Simulation summary

r²SCAN+rVV10 predicts that C3H6S4 (P21/c) has an E$_{form}$ of -0.04 eV per atom.

r²SCAN+rVV10 gives Tl$_7$Bi (I4/mmm, no. 139) an E$_{form}$ of -0.01 eV per atom. In experiments on Tl7Bi (phase not stated), the formation enthalpy is -23 kJ/mol (298 K).